Calculations on the (100) surface of Rb2AsOF5 in I4mm (8.9 Å film) with DFT-PBEsol yield a theoretical smallest direct gap of 3.343 eV. Calculations on GaVO4 in I-4 with RS-DDH yield a theoretical smallest direct gap of 7.075 eV. With HSEsol, we obtain for B1 RbF (+2% uniaxial strain parallel to [110]) a theoretical smallest direct gap of 7.707 eV. As measured, unstrained RbF (NaCl structure, Fm-3m) has a band gap of 10.3 eV. Calculations on BaCdNH in P6_3mc with DFT-HSE06 yield a theoretical smallest direct gap of 2.237 eV and an optical transition energy (median) of 5.246 eV.